DFT results

We ran r2SCAN+rVV10 on a film of Al(111) on Ag2SeO4(001) and found that its shortest interatomic distance across the interface is 1.76 Å and its interface dipole is -1.70 eV.
When a film of Co2MnSi(211) on InSbS3(001) is calculated with r2SCAN+rVV10, the shortest interatomic distance across the interface is 2.08 Å and the interface dipole is -1.84 eV.
We ran r2SCAN+rVV10 on a film of PbS(100) on SiO2(001) (I-42d) and found that its shortest interatomic distance across the interface is 2.10 Å.
We ran r2SCAN+rVV10 on a film of Sr2TiO4(001) on MgAl2O4(100) and found that its shortest interatomic distance across the interface is 1.78 Å.
When a film of FePd(100) on tetragonal HfO2(100) is calculated with r2SCAN+rVV10, the shortest interatomic distance across the interface is 1.96 Å and the interface dipole is 1.11 eV.
We ran r2SCAN+rVV10 on a film of Re(10-10) on PdSe2(001) and found that its shortest interatomic distance across the interface is 2.40 Å and its interface dipole is 0.109 eV.
When a film of Nb5Te4(100) on LuNbO4(010) is calculated with r2SCAN+rVV10, the shortest interatomic distance across the interface is 2.68 Å and the interface dipole is -0.21 eV.
We ran r2SCAN+rVV10 on a film of Ga2S3(010) on CuInO2(11-20) and found that its shortest interatomic distance across the interface is 1.90 Å.
When a film of NbB2(11-20) on monoclinic HfO2(10-1) is calculated with r2SCAN+rVV10, the shortest interatomic distance across the interface is 1.93 Å and the interface dipole is 0.60 eV.
When a film of TaC(100) on AlP(110) is calculated with r2SCAN+rVV10, the shortest interatomic distance across the interface is 2.30 Å and the interface dipole is -1.32 eV.
When a film of NbRh3(110) on CdF2(110) is calculated with r2SCAN+rVV10, the shortest interatomic distance across the interface is 2.19 Å and the interface dipole is 0.0544 eV.
We ran r2SCAN+rVV10 on a film of Ni2In3(0001) on Sb2S3(100) and found that its shortest interatomic distance across the interface is 2.26 Å and its interface dipole is -0.25 eV.
We ran r2SCAN+rVV10 on a film of NbO(100) on monoclinic Ga2O3(100) and found that its shortest interatomic distance across the interface is 2.13 Å and its interface dipole is -0.59 eV.
We ran r2SCAN+rVV10 on a film of Mg(10-11) on cubic Pr2O3(110) and found that its shortest interatomic distance across the interface is 1.97 Å and its interface dipole is 2.27 eV.
We ran r2SCAN+rVV10 on a film of orthorhombic BaTiO3(100) on ZnGa2O4(100) and found that its shortest interatomic distance across the interface is 1.82 Å and its interface dipole is 0.12 eV.
When a film of In2O3(100) on GeAsSe(001) is calculated with r2SCAN+rVV10, the shortest interatomic distance across the interface is 1.80 Å.